Task: estimate the DFT-HSE06 result for RbBaSrYTi4O12 (P2/c).
Answer: volume of the unit cell (Z = 2) 647.2 Å³ and volume per atom 16.18 Å³

Task: estimate the WC result for LaMg5Ga2 (Immm).
Answer: unit cell volume 366.2 Å³, number of formula units Z 2 and volume per atom 22.89 Å³

Q: What does MACE-MPA-0 (machine-learned potential) give for Sc2GaSb (Cmcm)?
A: The volume of the conventional unit cell (16 atoms) is 369.2 Å³.

Q: What does DFT-r2SCAN give for SnBi2Se4 (I-4m2)?
A: The unit cell volume is 410.4 Å³ and the number of formula units Z is 2.

Task: estimate the HSE06+D3 result for PbSnI4 (C2/m).
Answer: cell volume V 478.2 Å³ and number of formula units Z 2

Q: What does DFT-r2SCAN give for Be2(CO3)F2 (Pba2)?
A: The cell volume V (Z = 2) is 172.2 Å³ and the volume per atom is 10.76 Å³.

Task: estimate the r²SCAN+U result for Na2Ni3O5 (C2/m).
Answer: unit cell volume 191.6 Å³ and number of formula units Z 2

Task: estimate the DFT (LDA) result for Mg2AgAlS4 (I-42m).
Answer: unit cell volume 335.2 Å³ and number of atoms in the cell 16

Q: What does r²SCAN+U give for Li5Cu3Co2O10 (C2/m)?
A: The volume of the unit cell is 332.4 Å³ and the number of formula units Z is 2.

Task: estimate the SCAN result for Hg3Sb (Pmmm).
Answer: cell volume (Z = 1) 102.6 Å³

Task: estimate the PET-MAD-S 1.6 (machine-learned potential) result for InGaAl2P4 (P3m1).
Answer: cell volume 173.8 Å³ and number of formula units Z 1

Q: What does vdW-DF-cx give for Cu3Sb (I4/mmm)?
A: The volume of the unit cell is 115.7 Å³ and the number of formula units Z is 2.

Task: estimate the DFT-r2SCAN result for Hf3C2O2 (R-3m).
Answer: unit cell volume (hexagonal axes) 282.0 Å³ and number of formula units Z 3

Q: What does DFT-PBE give for ordered Na0.25Li1.75O (P-43m)?
A: The unit-cell volume is 109.4 Å³ and the number of atoms in the cell is 12.

Q: What does vdW-DF3-opt2 give for Cs2Cl (P4/nmm)?
A: The unit cell volume (Z = 2) is 355.9 Å³.

Task: estimate the DFT-r2SCAN result for UPtIn (P-62m).
Answer: unit cell volume (9 atoms) 200.4 Å³

Q: What does DFT-r2SCAN give for Sc5Sn3 (P63/mcm)?
A: The cell volume V is 374.6 Å³ and the number of atoms in the cell is 16.

Q: What does DFT-PBEsol give for stolzite (lead(II) tungstate)?
A: The cell volume (Z = 4) is 355.5 Å³.

Task: estimate the DFT-PBEsol result for SnWTe4 (P2/m).
Answer: unit cell volume 168.9 Å³ and number of atoms in the cell 6

Task: estimate the DFT-r2SCAN result for SnAt2 (P-3m1).
Answer: unit cell volume 136.0 Å³ and number of atoms in the cell 3

Q: What does DFT-PBE give for HgMgSe2 (R3m)?
A: The volume of the conventional unit cell (hexagonal axes) is 345.6 Å³ and the number of formula units Z is 3.

Q: What does DFT (LDA) give for ordered Mg0.5Zn0.5O (R-3m)?
A: The unit cell volume (hexagonal axes) is 110.6 Å³ and the number of atoms in the cell is 12.

Task: estimate the DFT-PBEsol result for ZrVNiSi3 (Amm2).
Answer: unit cell volume 170.9 Å³ and number of formula units Z 2

Task: estimate the DFT-r2SCAN result for CuP4N7 (Pmn21).
Answer: cell volume V 278.4 Å³ and number of atoms in the cell 24

Task: estimate the DFT-r2SCAN result for Ba3SrTc2N6 (P-3m1).
Answer: conventional cell volume (12 atoms) 257.4 Å³

Q: What does DFT (LDA) give for wurtzite cadmium(II) telluride (P63mc)?
A: The volume of the conventional unit cell is 130.3 Å³, the number of formula units Z is 2 and the volume per atom is 32.56 Å³.

Task: estimate the DFT-r2SCAN result for wurtzite-stannite Cu2ZnGeS4 (Pmn21).
Answer: unit cell volume 296.5 Å³ and number of formula units Z 2

Task: estimate the revTPSS result for B1 potassium iodide.
Answer: volume of the conventional unit cell 367.6 Å³ and number of formula units Z 4

Q: What does r²SCAN+rVV10 give for Te24O49 (P1)?
A: The cell volume (Z = 1) is 1096 Å³.

Q: What does DFT-PBEsol give for Ti3AlN2 MAX phase?
A: The volume of the unit cell is 140.0 Å³ and the number of formula units Z is 2.

Task: estimate the DFT-PBEsol result for InGaNSb (R3m).
Answer: volume of the conventional unit cell (hexagonal axes) 256.8 Å³ and number of atoms in the cell 12

Q: What does DFT-r2SCAN give for ScCu9Sn2 (R-3m)?
A: The volume of the conventional unit cell (hexagonal axes) is 512.3 Å³ and the number of formula units Z is 3.